Simulation summary

| formula | space group | system | method | isomer shift against InSb (Sb) [mm/s] | quadrupole coupling (Sb) [mm/s] | field gradient Vzz (Sb) [×10²¹ V/m²] | field gradient's asymmetry (Sb) |
|---|---|---|---|---|---|---|---|
| Au2SnSb | Pmmm | 121Sb Mössbauer spectrum | r2SCAN meta-GGA | -1.88 | -1.34 | 3.06 | 0.36 |